Calculated properties

1. AuAsO2 in P2_1/m, no. 11: r2SCAN cell volume V 125.2 Å³, number of formula units Z 2, volume per atom 15.64 Å³
2. PtK2Te2 in Immm, no. 71: LAK cell volume V 335.8 Å³, number of atoms in the cell 10
3. LuTaO4 in P-4m2: MACE-MPA-0 (machine-learned potential) cell volume V 66.98 Å³, number of atoms in the cell 6, volume per atom 11.16 Å³
4. CdPb4Te5 in R-3m, no. 166: r2SCAN+rVV10 cell volume V (hexagonal axes, 30 atoms) 982.8 Å³